{"compound": "yttrium chromate(V) (YCrO4)", "space_group": "I41/a, no. 88", "system": "(001) surface plane, 2 O termination above YCr, from the bulk band edges", "method": "HSE06 hybrid DFT", "surface electron affinity [eV]": 5.02}
{"compound": "(001)-oriented RbAgS3 surface", "space_group": "C2/c, no. 15", "system": "14.0 Å film", "method": "r2SCAN meta-GGA", "surface electron affinity [eV]": 3.09}
{"compound": "(001)-oriented K2PtTe2 surface", "space_group": "Immm, no. 71", "system": "K termination above PtTe2, from the bulk band edges", "method": "r2SCAN+rVV10", "surface electron affinity [eV]": 1.46}
{"compound": "(001)-oriented Ba3Er2Cu2PtO10 surface", "space_group": "C2/m, no. 12", "system": "half a plane of O termination above Cu, ErO2, Ba, ErO2, Cu, 2 O and O, from the bulk band edges", "method": "HSE06 hybrid DFT", "remark": "4f levels left out", "surface electron affinity [eV]": 2.68}
{"compound": "Sb16Se21S3", "space_group": "P-1", "system": "(-112) surface, ending in Se3S over Sb8Se6, from the bulk band edges", "method": "r2SCAN+rVV10", "surface electron affinity [eV]": 4.19}